First-principles data

| Formula | Space group | Method | Relative mass increase Δm/m0 for the first Mg uptake step [%] |
|---|---|---|---|
| cubic perovskite strontium cobaltite | #221 | r2SCAN | 3.1 |